First-principles data

[DFT-PBEsol] V6RhSi in Pm-3: lowest optical phonon at the zone centre (negative if imaginary) = 167.6 cm⁻¹, mean linear thermal expansion coefficient at 300 K = 7.192 10⁻⁶/K, mean Grüneisen parameter at 300 K = 1.597, heat capacity at constant pressure at 300 K = 188.08 J/(mol K), entropy at 298.15 K = 205.84 J/(mol K)
[r²SCAN, harmonic, at constant volume] Tl2Te3 in C2/c: harmonic heat capacity at 298 K by r2SCAN = 123.5 J/(mol K)
[PBEsol+DMFT] La2MnCo3P4 in P-4m2: electronic heat capacity coefficient γ = 16.50 mJ/(mol K²)
[r²SCAN+rVV10] PbTiO3 in R-3: isochoric heat capacity (50 K) = 23.0 J/(mol K), isochoric heat capacity (100 K) = 45.5 J/(mol K), isochoric heat capacity (200 K) = 80.0 J/(mol K), isochoric heat capacity (298 K) = 98.5 J/(mol K), isochoric heat capacity (600 K) = 116.5 J/(mol K), isochoric heat capacity (1000 K) = 121.5 J/(mol K); vs experiment: PbTiO3 (P4mm): heat capacity 104.4 J/(mol K) (298 K)
[PBEsol+DMFT] Cr2MoRu in R-3m: electronic heat capacity coefficient γ = 20.476 mJ/(mol K²)
[DFT (r2SCAN)] Ti9C4O2 in P-3c1: energy above hull = 91 meV/atom, cohesive energy = 6.52 eV/atom, states at Fermi level = 0.69 per eV per atom, unenhanced Sommerfeld coefficient = 24.4 mJ/(mol K²), density = 4.86 g/cm³
[DFT (r2SCAN)] Cu2TiTe3 in C2/m: energy above hull = 0.0 meV/atom, cohesive energy = 3.70 eV/atom, states at Fermi level = 0.03 per eV per atom, unenhanced Sommerfeld coefficient = 0.48 mJ/(mol K²), density = 6.51 g/cm³, formation energy with spin-orbit coupling = -0.483 eV/atom
[DFT (r2SCAN)] Ta2V4Zn3N3 in C2/c: energy above hull = 56 meV/atom, cohesive energy = 5.22 eV/atom, states at Fermi level = 0.46 per eV per atom, unenhanced Sommerfeld coefficient = 13.0 mJ/(mol K²), density = 9.44 g/cm³, formation energy with spin-orbit coupling = -0.766 eV/atom
[DFT (r2SCAN)] Zr5Rh6In in Immm: energy above hull = 59 meV/atom, cohesive energy = 6.10 eV/atom, states at Fermi level = 0.67 per eV per atom, unenhanced Sommerfeld coefficient = 19.0 mJ/(mol K²), density = 9.39 g/cm³
[r²SCAN+rVV10] BaSr2InO in P4/mmm: energy above hull = 29 meV/atom, cohesive energy = 3.78 eV/atom, states at Fermi level = 0.54 per eV per atom, unenhanced Sommerfeld coefficient = 6.35 mJ/(mol K²), density = 5.00 g/cm³
[DFT (r2SCAN)] full-Heusler Ru2TiSn: isochoric heat capacity (50 K) = 16.8 J/(mol K), isochoric heat capacity (100 K) = 54.4 J/(mol K), isochoric heat capacity (200 K) = 84.4 J/(mol K), isochoric heat capacity (298 K) = 92.4 J/(mol K), isochoric heat capacity (600 K) = 98.0 J/(mol K), isochoric heat capacity (1000 K) = 99.2 J/(mol K)
[DFT (r2SCAN)] FeIrZn in Cmcm: energy above hull = 61 meV/atom, cohesive energy = 4.60 eV/atom, states at Fermi level = 0.46 per eV per atom, unenhanced Sommerfeld coefficient = 3.27 mJ/(mol K²), density = 13.06 g/cm³, formation energy with spin-orbit coupling = -0.175 eV/atom
[DFT (r2SCAN)] Pd6Ag5Bi in Immm: energy above hull = 7 meV/atom, cohesive energy = 3.57 eV/atom, states at Fermi level = 0.28 per eV per atom, unenhanced Sommerfeld coefficient = 8.0 mJ/(mol K²), density = 11.52 g/cm³, formation energy with spin-orbit coupling = -0.113 eV/atom
[r²SCAN+rVV10] Si19.8Zn6.7B6Al4.9O62.6 glass (remark: a learned potential made the glass): vibrational entropy at 300 K = 1.86 k_B per atom, zero-point energy = 100 meV/atom
[DFT (r2SCAN)] Ba14SrIr in Imm2: energy above hull = 88 meV/atom, cohesive energy = 2.34 eV/atom, states at Fermi level = 0.83 per eV per atom, unenhanced Sommerfeld coefficient = 31.2 mJ/(mol K²), density = 3.78 g/cm³, formation energy with spin-orbit coupling = 0.004 eV/atom
[DFT (r2SCAN)] Nb4Co4Si7 in I4/mmm: isochoric heat capacity (50 K) = 34 J/(mol K), isochoric heat capacity (100 K) = 142 J/(mol K), isochoric heat capacity (200 K) = 273 J/(mol K), isochoric heat capacity (298 K) = 321 J/(mol K), isochoric heat capacity (600 K) = 360 J/(mol K), isochoric heat capacity (1000 K) = 369 J/(mol K)
[PBEsol+DMFT] VMo3S7Se in P3m1, on the lattice of NbMo3S7Se: electronic heat capacity coefficient γ = 13.14 mJ/(mol K²)
[DFT (r2SCAN)] Mn6CoRh in P4/mmm: energy above hull = 50 meV/atom, cohesive energy = 3.89 eV/atom, states at Fermi level = 0.48 per eV per atom, unenhanced Sommerfeld coefficient = 8.96 mJ/(mol K²), density = 7.62 g/cm³
[DFT (r2SCAN)] NiPt5As in P4/mmm: cohesive energy = 5.27 eV/atom, states at Fermi level = 0.57 per eV per atom, unenhanced Sommerfeld coefficient = 9.31 mJ/(mol K²), density = 16.95 g/cm³, formation energy with spin-orbit coupling = -0.113 eV/atom
[r²SCAN+U] Ti3V2O9 in C2/c: vibrational entropy (50 K) = 6 J/(mol K), vibrational entropy (100 K) = 36 J/(mol K), vibrational entropy (200 K) = 129 J/(mol K), vibrational entropy (298 K) = 221 J/(mol K), vibrational entropy (600 K) = 427 J/(mol K), vibrational entropy (1000 K) = 596 J/(mol K)
[DFT (r2SCAN)] Cu2RhIn in P4/mmm: energy above hull = 67 meV/atom, cohesive energy = 4.10 eV/atom, states at Fermi level = 0.23 per eV per atom, unenhanced Sommerfeld coefficient = 2.16 mJ/(mol K²), density = 10.09 g/cm³
[r²SCAN+rVV10] Nb2PtSe6 in C2/m: energy above hull = 6 meV/atom, cohesive energy = 4.80 eV/atom, states at Fermi level = 0.17 per eV per atom, unenhanced Sommerfeld coefficient = 3.60 mJ/(mol K²), density = 7.11 g/cm³, formation energy with spin-orbit coupling = -0.808 eV/atom
[DFT (r2SCAN)] Dy2Be2GeO7 in P-421m: isochoric heat capacity (50 K) = 29 J/(mol K), isochoric heat capacity (100 K) = 77 J/(mol K), isochoric heat capacity (200 K) = 155 J/(mol K), isochoric heat capacity (298 K) = 204 J/(mol K), isochoric heat capacity (600 K) = 266 J/(mol K), isochoric heat capacity (1000 K) = 286 J/(mol K)
[DFT (r2SCAN)] V2Se3 in P-1: energy above hull = 22 meV/atom, cohesive energy = 4.37 eV/atom, states at Fermi level = 0.25 per eV per atom, unenhanced Sommerfeld coefficient = 2.95 mJ/(mol K²), density = 5.52 g/cm³